Computed values

1. Fe2CuSe4 (C2/m): PBEsol+DMFT Sommerfeld coefficient γ 34.846 mJ/(mol K²)
2. GaAu8 (Immm): DFT (r2SCAN) energy above the convex hull 35 meV per atom, crystal binding energy relative to isolated atoms 3.37 eV atom⁻¹, Fermi-level density of states 0.29 per eV per atom, bare linear specific-heat coefficient γb 6.30 mJ/(mol K²), calculated density 17.5 g/cm3, formation energy E_f calculated with spin–orbit coupling (SOC) -0.018 eV atom⁻¹
3. Tl5AuSb2 (R-3m): r²SCAN+rVV10 energy above the convex hull 34 meV per atom, crystal binding energy relative to isolated atoms 2.67 eV atom⁻¹, Fermi-level density of states 0.39 per eV per atom, bare linear specific-heat coefficient γb 7.28 mJ/(mol K²), calculated density 10.61 g/cm3, formation energy E_f calculated with spin–orbit coupling (SOC) 0.007 eV atom⁻¹
4. Na2GeS3 (P21/c): DFT (r2SCAN) S_vib at 50 K 22.2 J/(mol K), S_vib at 100 K 67.8 J/(mol K), S_vib at 200 K 142.2 J/(mol K), S_vib at 298 K 194.4 J/(mol K), S_vib at 600 K 294.0 J/(mol K), S_vib at 1000 K 369.6 J/(mol K)
5. Zr2Ti6CrMn6Fe9 (R-3m), double counting: fixed, bands: pbesol, kelvin: 600: PBEsol+DMFT at 600 K with a fixed double counting relative DMFT spectral weight of the magnetic ions at the poorer gap edge (taken as 0 for no gap or a gap set by a wide band) 0.00 %, electronic heat capacity coefficient by DMFT 211 mJ/(mol K²)
6. Li2RhAl (F-43m): DFT (r2SCAN) energy above the convex hull 99 meV per atom, crystal binding energy relative to isolated atoms 3.53 eV atom⁻¹, Fermi-level density of states 0.31 per eV per atom, bare linear specific-heat coefficient γb 2.88 mJ/(mol K²), calculated density 4.51 g/cm3
7. AlY2Ge6 (C2/m): DFT (r2SCAN) energy above the convex hull 50 meV per atom, crystal binding energy relative to isolated atoms 4.33 eV atom⁻¹, Fermi-level density of states 0.26 per eV per atom, bare linear specific-heat coefficient γb 5.49 mJ/(mol K²), calculated density 5.84 g/cm3
8. IrCoBa2 (R3m): r²SCAN+rVV10 energy above the convex hull 106 meV per atom, crystal binding energy relative to isolated atoms 4.33 eV atom⁻¹, Fermi-level density of states 0.48 per eV per atom, bare linear specific-heat coefficient γb 4.52 mJ/(mol K²), calculated density 6.63 g/cm3, formation energy E_f calculated with spin–orbit coupling (SOC) -0.061 eV atom⁻¹
9. Al3Ag2 (Immm): DFT (r2SCAN) energy above the convex hull 25 meV per atom, crystal binding energy relative to isolated atoms 3.31 eV atom⁻¹, Fermi-level density of states 0.33 per eV per atom, bare linear specific-heat coefficient γb 3.85 mJ/(mol K²), calculated density 6.03 g/cm3
10. AuPdNiMn (I-4m2): DFT (r2SCAN) energy above the convex hull 97 meV per atom, crystal binding energy relative to isolated atoms 4.09 eV atom⁻¹, Fermi-level density of states 0.95 per eV per atom, bare linear specific-heat coefficient γb 8.96 mJ/(mol K²), calculated density 12.04 g/cm3, formation energy E_f calculated with spin–orbit coupling (SOC) -0.248 eV atom⁻¹
11. ordered TiNiCuIn0.5Al0.5 (P-4m2): DFT (r2SCAN) energy above the convex hull 6 meV per atom, crystal binding energy relative to isolated atoms 4.45 eV atom⁻¹, Fermi-level density of states 0.48 per eV per atom, bare linear specific-heat coefficient γb 4.52 mJ/(mol K²), calculated density 7.34 g/cm3
12. TiTa3Al3 (P-6m2): r²SCAN, quasi-harmonic to first order, at constant pressure, with the electrons' part, if any r2SCAN-calculated heat capacity Cp at 300 K 162.4 J/(mol K)
13. Zn3Ti (P63/mmc): PBEsol+DMFT Sommerfeld coefficient γ 6.372 mJ/(mol K²)
14. (101)-oriented Ga4V2Er surface (I4/mmm), 4.0 Å film: PBEsol+DMFT Sommerfeld coefficient γ 18.753 mJ/(mol K²)
15. GaTi2Zr (P4/mmm): DFT (r2SCAN) energy above the convex hull 75 meV per atom, crystal binding energy relative to isolated atoms 4.80 eV atom⁻¹, Fermi-level density of states 0.57 per eV per atom, bare linear specific-heat coefficient γb 5.40 mJ/(mol K²), calculated density 5.95 g/cm3
16. LaZrAu2Ga2 (P-6m2): DFT (r2SCAN) energy above the convex hull 8 meV per atom, crystal binding energy relative to isolated atoms 4.48 eV atom⁻¹, Fermi-level density of states 0.60 per eV per atom, bare linear specific-heat coefficient γb 8.46 mJ/(mol K²), calculated density 10.02 g/cm3, formation energy E_f calculated with spin–orbit coupling (SOC) -0.814 eV atom⁻¹
17. CaCo2P2 (P-3m1): PBEsol+DMFT at 600 K with a fixed double counting relative DMFT spectral weight of the magnetic ions at the poorer gap edge (taken as 0 for no gap or a gap set by a wide band) 0.00 %, electronic heat capacity coefficient by DMFT 11.5 mJ/(mol K²)
18. zircon-type VHoO4: DFT (r2SCAN) S_vib at 50 K 7.8 J/(mol K), S_vib at 100 K 30.6 J/(mol K), S_vib at 200 K 80.4 J/(mol K), S_vib at 298 K 120.6 J/(mol K), S_vib at 600 K 207.6 J/(mol K), S_vib at 1000 K 279.6 J/(mol K)
19. Sc3BrCl7 (Cm): r²SCAN+rVV10 energy above the convex hull 21 meV per atom, crystal binding energy relative to isolated atoms 4.48 eV atom⁻¹, Fermi-level density of states 0.42 per eV per atom, bare linear specific-heat coefficient γb 10.9 mJ/(mol K²), calculated density 2.77 g/cm3
20. Nb2Ti3Zr2 (C2/m): DFT (r2SCAN) energy above the convex hull 110 meV per atom, crystal binding energy relative to isolated atoms 5.36 eV atom⁻¹, Fermi-level density of states 1.19 per eV per atom, bare linear specific-heat coefficient γb 19.60 mJ/(mol K²), calculated density 6.33 g/cm3
21. Zn2Rh2La3Si4 (Immm): DFT (r2SCAN) energy above the convex hull 90 meV per atom, crystal binding energy relative to isolated atoms 4.84 eV atom⁻¹, Fermi-level density of states 0.51 per eV per atom, bare linear specific-heat coefficient γb 13.3 mJ/(mol K²), calculated density 6.44 g/cm3
22. NiScSi (Imma): PBEsol+DMFT Sommerfeld coefficient γ 5.388 mJ/(mol K²)
23. NiCaPN, film, in (100) orientation,, about 7 Å thick (on the ordered crystal's own axes), with Ba for the outermost Ca: PBEsol+DMFT Sommerfeld coefficient γ 3.020 mJ/(mol K²)
24. YCl4 (C2/m): r²SCAN+rVV10 isochoric heat capacity CV at T = 50 K 52.0 J/(mol K), isochoric heat capacity CV at T = 100 K 83.5 J/(mol K), isochoric heat capacity CV at T = 200 K 109.0 J/(mol K), isochoric heat capacity CV at T = 298 K 116.5 J/(mol K), isochoric heat capacity CV at T = 600 K 122.5 J/(mol K), isochoric heat capacity CV at T = 1000 K 124.0 J/(mol K)
25. Fe3SrBa4O12 (Im-3m): r²SCAN+U energy above the convex hull 93 meV per atom, Fermi-level density of states 0.38 per eV per atom, bare linear specific-heat coefficient γb 18.0 mJ/(mol K²), calculated density 6.04 g/cm3
26. V5TiC6 (C2/m): r²SCAN, harmonic high-to-low edge ratio of the lowest-lying vibrational band gap at the r2SCAN level (1 if no gap opens) 1.55, zero-point energy (r2SCAN) 79.8 meV per atom, r2SCAN vibrational entropy at 298 K 174 J/(mol K)
27. Bi4Mg2CeBa2 (C2/m): r²SCAN+rVV10 energy above the convex hull 10 meV per atom, crystal binding energy relative to isolated atoms 3.44 eV atom⁻¹, Fermi-level density of states 0.17 per eV per atom, bare linear specific-heat coefficient γb 3.69 mJ/(mol K²), calculated density 6.92 g/cm3, formation energy E_f calculated with spin–orbit coupling (SOC) -0.916 eV atom⁻¹
28. Cr3Tl2Se6 (C2/m): DFT (r2SCAN) energy above the convex hull 1 meV per atom, crystal binding energy relative to isolated atoms 3.44 eV atom⁻¹, Fermi-level density of states 0.28 per eV per atom, bare linear specific-heat coefficient γb 7.4 mJ/(mol K²), calculated density 6.42 g/cm3, formation energy E_f calculated with spin–orbit coupling (SOC) -0.705 eV atom⁻¹
29. Mg4B6O12Te (I-43m): first-order quasi-harmonic phonons in HSE06 (with r²SCAN's k-mesh correction) coefficient of linear thermal expansion αL at 300 K, averaged over directions (HSE06 hybrid functional) 2.6 ppm/°C, mean linear thermal expansion coefficient from 300 to 1000 K calculated with HSE06 4.7 ppm/°C, average Grüneisen parameter at 300 K (HSE06) 0.59, isochoric temperature derivative of pressure at 300 K from the HSE06 hybrid functional 1.32 MPa/K, Reuss bound on the bulk modulus at 300 K calculated with the HSE06 hybrid functional 169.9 GPa, Cp(300 K) from HSE06 327 J/(mol K)
30. BiLiS2 (R-3m): r²SCAN, harmonic high-to-low edge ratio of the lowest-lying vibrational band gap at the r2SCAN level (1 if no gap opens) 1, zero-point energy (r2SCAN) 28.6 meV per atom, r2SCAN vibrational entropy at 298 K 145.6 J/(mol K)
31. CrAuSe4 (P2/m): DFT (r2SCAN) S_vib at 50 K 26.4 J/(mol K), S_vib at 100 K 76.8 J/(mol K), S_vib at 200 K 158.4 J/(mol K), S_vib at 298 K 213.0 J/(mol K), S_vib at 600 K 315.0 J/(mol K), S_vib at 1000 K 390.6 J/(mol K)
32. InNi2Tm2 (Cmmm): DFT (r2SCAN) energy above the convex hull 0.0 meV per atom, Fermi-level density of states 0.49 per eV per atom, bare linear specific-heat coefficient γb 5.75 mJ/(mol K²), calculated density 9.80 g/cm3